According to r2SCAN+rVV10, R-3m RbTmS2(10-14) on P42/mnm ZnF2(101), fit 2 has a separation work of 0.845 J/m2, a minimum atom–atom distance between film and substrate of 2.08 Å and a dipole-induced potential shift at the interface of -0.896 eV. At the DFT (r2SCAN) level, Gd3MnGaS7 [P63, #173] (at 600 K) shows a frequency ω at which the normalized cumulative κL reaches 50% of 34 1/cm and a frequency ω at which the normalized cumulative κL reaches 90% of 76 1/cm. According to DFT (r2SCAN), YMgAg [P-62m] has a root-mean-square displacement of yttrium along the c axis at 298 K of 0.111 Å, a square root of the mean-square displacement (MSD) of Y along an axis normal to c at 298 K of 0.105 Å, a root-mean-square displacement of magnesium along the c axis at 298 K of 0.117 Å, a square root of the mean-square displacement (MSD) of Mg along an axis normal to c at 298 K of 0.107 Å, a root-mean-square displacement of silver along the c axis at 298 K of 0.110 Å and a square root of the mean-square displacement (MSD) of Ag along an axis normal to c at 298 K of 0.110 Å. At the r2SCAN+rVV10 level, anti-ThCr2Si2-type Gd2BiO2(103)/fcc Cu(111), fit 3 shows a separation work of 1.54 J/m2, a minimum atom–atom distance between film and substrate of 2.05 Å and a contact potential difference Φ(Gd2BiO2) − Φ(Cu) of -1.37 eV. At the DFT (r2SCAN) level, Li3MnNp3Se8 [R-3m, #166] shows an electric field gradient Vzz at Li of 0.03 ×10²¹ V/m², an electric field gradient Vzz at Mn of 0.24 ×10²¹ V/m², a quadrupole asymmetry parameter for manganese of 0.00, a size of the Mn NMR quadrupolar coupling CQ of 1.93 MHz and a Mn NQR frequency ν_NQR (highest line) of 0.580 MHz. According to DFT-PBEsol, LaAuInGa2 [C2] has a density of states N(E) averaged over approximately EF ± 0.4 eV of 0.316 states/eV per atom. According to r2SCAN+rVV10, C6H10N6O4 [P-1, #2] has an E_f of -0.52 eV per atom. According to DFT (r2SCAN), Ca2Ag7Al3 [P2/m, #10] has a modulus of rigidity of 34.7 GPa, a Young modulus of 90.7 GPa, a Poisson ratio (ν) of 0.31, a D_calc of 6.40 g/cc, a bulk modulus of 77.4 GPa and an elastic anisotropy (universal index) of 0.12. According to SOGGA11-X, Ga2BPAs2 [Imm2, #44] (+2% biaxial strain in the (001) plane) has a computed direct band gap of 3.136 eV. According to r2SCAN+SOC, the (100) surface plane of Zr3SiO [Cmcm, #63] (7.0 Å film) (remark: doubtful: it includes the strain energy of another functional's geometry) has a surface energy γ of 2.03 J/m2. According to DFT (r2SCAN), Na2SrV4O12 [P4/nbm] has a B0 of 45 GPa. According to r2SCAN+U, Ba2MnCmO6 [Fm-3m, #225] has a manganese site moment of 2.86 Bohr magnetons, a Cm magnetic moment of 5.64 Bohr magnetons and an oxygen site moment of -0.09 Bohr magnetons. At the DFT-PBEsol level, BaLaPd2P2 [P-3m1, #164] (remark: without LO-TO splitting) shows a highest Γ-point phonon frequency of 291 1/cm. At the DFT (r2SCAN) level, MnB4 (manganese tetraboride) [Immm, #71] shows a ρ × λ (worst axis) of 90.6 ×10⁻¹⁶ Ω m². At the LAK level, Al7As4Sb3 [R3, #146] (+2.4% uniaxial strain along [0001]) shows a CBM effective mass of 0.35 mₑ. According to DFT (r2SCAN), Ca5PdPt4 [P4/mmm, #123] has an imaginary part of the interband dielectric function at 3 eV of 4.8 and an imaginary part of the interband dielectric function at 5 eV of 3.8.